First-principles data

formula  space group  method  number of 3p electrons per potassium atom in filled states  VBM-referenced center of mass of the occupied K 3p partial DOS [eV]  number of 2p electrons per oxygen atom in filled states  VBM-referenced center of mass of the occupied O 2p partial DOS [eV]  number of 3p electrons per chlorine atom in filled states  VBM-referenced center of mass of the occupied Cl 3p partial DOS [eV]
K3OCl  Pnma  r²SCAN+rVV10  6.0  -13.90  5.4  -0.44  5.7  -4.38